Calculated properties

| crystal | space group | method | remark | result |
|---|---|---|---|---|
| Mg3ZnO4 | Pm-3m, no. 221 | HSE06 | - | volume of the unit cell 75.36 Å³; number of formula units Z 1 |
| CaMn2As2 | P-3m1, no. 164 | r²SCAN | not the ground state | volume of the unit cell (5 atoms) 112.4 Å³ |
| UAg2Ge2 | I4/mmm, no. 139 | r²SCAN | - | volume of the unit cell 199.8 Å³; number of atoms in the cell 10; volume per atom 19.98 Å³ |
| RuMnPtNi | Pmmm, no. 47 | SevenNet-0 (machine-learned potential) | - | volume of the unit cell 52.75 Å³; number of formula units Z 1; volume per atom 13.19 Å³ |
| SrScGe | I4/mmm | r²SCAN | - | volume of the unit cell 328.7 Å³; number of formula units Z 4; volume per atom 27.39 Å³ |
| Pt2Pd2Ag | C2/m, no. 12 | r²SCAN | - | volume of the unit cell 154.5 Å³; number of formula units Z 2 |
| Y3Ru2Au | P4/mmm, no. 123 | r²SCAN | - | volume of the unit cell 124.1 Å³; number of formula units Z 1 |
| Ta2NbN3 | P-62m | r²SCAN | - | volume of the unit cell 64.80 Å³; number of atoms in the cell 6; volume per atom 10.80 Å³ |
| NaPO3 | R3m, no. 160 | optB88-vdW | - | volume of the unit cell (hexagonal axes, 15 atoms) 206.7 Å³; volume per atom 13.78 Å³ |
| K2CrO4 | Pnma | PBE | - | volume of the unit cell (28 atoms) 497.6 Å³ |
| Ni2AuGa | Fm-3m, no. 225 | LAK | - | volume of the unit cell (16 atoms) 218.5 Å³ |
| K2ZnSnTe4 | I-42m, no. 121 | r2SCAN+rVV10 | - | volume of the unit cell 521.0 Å³; number of atoms in the cell 16; volume per atom 32.56 Å³ |
| RbAsF6 | R-3, no. 148 | SevenNet-l3i5 (machine-learned potential) | - | volume of the unit cell (hexagonal axes) 437.3 Å³; number of formula units Z 3 |
| TiNb5Al2 | P-4m2, no. 115 | AM05 | - | volume of the unit cell 136.0 Å³; number of formula units Z 1; volume per atom 17.00 Å³ |
| B20 NiSi | - | PBE | - | volume of the unit cell (8 atoms) 92.89 Å³ |
| Pt5Rh3 | I4/mmm, no. 139 | PET-OMat-S (machine-learned potential) | - | volume of the unit cell 240.1 Å³; number of atoms in the cell 16 |
| HfSiO4 | I41/amd, no. 141 | r²SCAN | - | volume of the unit cell (Z = 4) 258.7 Å³; volume per atom 10.78 Å³ |
| wurtzite-stannite Cu2MgSiS4 | - | vdW-DF3-opt2 | - | volume of the unit cell (16 atoms) 299.4 Å³ |
| TaSi | Cmcm | HISS | - | volume of the unit cell (8 atoms) 119.4 Å³ |
| GaAl5N6 | Pm, no. 6 | PBEsol | - | volume of the unit cell (Z = 1) 127.5 Å³ |
| SrSeO3 | Pnma, no. 62 | HSE06 | - | volume of the unit cell 310.4 Å³; number of atoms in the cell 20 |
| Ti3Co2Al3 | P-62m | PET-OMat-S (machine-learned potential) | - | volume of the unit cell 117.5 Å³; number of formula units Z 1 |
| PtPd3Ge4 | Cmc21 | r²SCAN | - | volume of the unit cell 518.8 Å³; number of formula units Z 4 |
| AgH | P63mc | PBEsol | - | volume of the unit cell (Z = 2) 43.54 Å³ |
| Pd3Pb2S2 | C2/m | r²SCAN | - | volume of the unit cell 591.9 Å³; number of atoms in the cell 28; volume per atom 21.14 Å³ |
| Mg4Te3S | Amm2 | HSE06 | - | volume of the unit cell 509.0 Å³; number of formula units Z 2 |
| La(SH)3 | P63/m, no. 176 | r²SCAN | - | volume of the unit cell 249.6 Å³; number of formula units Z 2; volume per atom 17.83 Å³ |
| 2H-GaAs | - | PBEsol | - | volume of the unit cell (4 atoms) 90.76 Å³; volume per atom 22.69 Å³ |
| Y4O4S3 | Cm | HSE06 | - | volume of the unit cell (Z = 2) 372.9 Å³ |
| NaCuMoN2 | P-4m2, no. 115 | PBE | - | volume of the unit cell 73.83 Å³; number of atoms in the cell 5 |
| K5AuI4 | I4/mmm, no. 139 | r2SCAN+D3(BJ) | - | volume of the unit cell 838.0 Å³; number of formula units Z 2 |
| Pt4PdNi5 | P4/mmm | EAM (force field) | - | volume of the unit cell (10 atoms) 126.8 Å³ |